Simulation summary

Crystal & Space group & Theory & Result \\
\hline
ordered Mg$_{0.75}$Zn$_{0.25}$Se$_{0.5}$Te$_{0.5}$ & Pmm2, orthorhombic & DFT-r2SCAN & unit cell volume 230.1 Å³; number of atoms in the cell 8 \\
Sc$_{5}$O$_{7}$ & C2/m, monoclinic & DFT-r2SCAN & cell volume (Z = 2) 262.3 Å³ \\
Al$_{2}$BiAsTe$_{4}$ & P2/m, monoclinic & HISS & unit cell volume (Z = 1) 214.1 Å³; volume per atom 26.76 Å³ \\
Rh$_{2}$CuGa$_{4}$ & R3m, rhombohedral & DFT-r2SCAN & unit cell volume (hexagonal axes, 21 atoms) 308.9 Å³ \\
Tl2MnSnSe4 & I-42m & DFT-r2SCAN & cell volume V 450.7 Å³; number of formula units Z 2 \\
In$_{2}$Al$_{4}$P$_{3}$Sb$_{3}$ & P3m1, trigonal & DFT-r2SCAN & volume of the unit cell 318.1 Å³; number of formula units Z 1 \\
Li$_{2}$Ni$_{3}$F$_{8}$ & Pmna, orthorhombic & r²SCAN+U & volume of the conventional unit cell 287.6 Å³; number of atoms in the cell 26 \\
L21 CuAuZn$_{2}$ & - & PET-OMAD-S (machine-learned potential) & unit cell volume (16 atoms) 222.5 Å³ \\